r²SCAN+D3(BJ) predicts that InSeS in C2/m, #12 has an average distance from the In site to its 3 nearest neighbors of 2.633 Å.